Simulation summary

| crystal | space group | theory | result |
|---|---|---|---|
| TiTa2Al4 | I4/mmm | DFT-HSE06 | cell volume V 237.1 Å³; number of atoms in the cell 14; volume per atom 16.94 Å³ |
| NbWSe4 | Pmma | r²SCAN+rVV10 | conventional cell volume (Z = 2) 256.7 Å³ |
| Zn5HgO6 | C2/m, No. 12 | DFT-r2SCAN | volume of the conventional unit cell 254.8 Å³; number of atoms in the cell 24 |
| CaC2-type cerium dicarbide | - | B3LYP | unit cell volume 101.3 Å³; number of atoms in the cell 6 |
| rock-salt TiN | Fm-3m | LAK | unit-cell volume (Z = 4) 77.44 Å³; volume per atom 9.680 Å³ |
| GdAg8Hg15ZnB7Se32 | P-4 | DFT-r2SCAN | cell volume V 1571 Å³; number of formula units Z 1 |
| GaAlAsSb | P2/m, No. 10 | DFT-PBEsol | unit cell volume 211.4 Å³; number of atoms in the cell 8; volume per atom 26.43 Å³ |
| In4Al2AsPSb4 | C2, No. 5 | B3LYP | conventional cell volume (Z = 2) 756.1 Å³ |
| α-PbO2-type tin dioxide | - | optB88-vdW | cell volume V (12 atoms) 149.3 Å³; volume per atom 12.44 Å³ |
| lead dioxide | Fm-3m, No. 225 | DFT (LDA) | volume of the conventional unit cell (12 atoms) 151.9 Å³ |
| thiospinel magnesium thiochromite | - | PET-OMat-S (machine-learned potential) | unit-cell volume (Z = 8) 1062 Å³ |
| sodium lanthanum oxide | I4_1/amd, No. 141 | MACE-MPA-0 (machine-learned potential) | unit cell volume (Z = 4) 265.5 Å³ |
| LaRh | P6_3/mmc, No. 194 | DFT-r2SCAN | unit cell volume 99.48 Å³; number of formula units Z 2 |
| HfWVC2 | R3m, No. 160 | DFT-PBEsol | unit-cell volume (hexagonal axes, Z = 3) 176.9 Å³ |
| BaSrCuO3 | Imm2, No. 44 | DFT-PBEsol | unit cell volume 188.0 Å³; number of formula units Z 2; volume per atom 15.66 Å³ |
| Sr2NaLaIr | P4/mmm, No. 123 | DFT-PBEsol | cell volume (Z = 1) 194.3 Å³ |